Simulation summary

Crystal & Method & Eb [meV] & Root-mean-square radius √⟨r²⟩ [nm] & Freeze-out temperature [K] \\
\hline
strained Si:B ([B] = 5×10¹⁶ cm⁻³, ε = +0.6%) & VASP (r2SCAN) & 32.7 & 3.18 & 129 \\
Si doped with 1×10¹⁵ cm⁻³ Ga & VASP (PBEsol) & 47.8 & 2.51 & 81.5 \\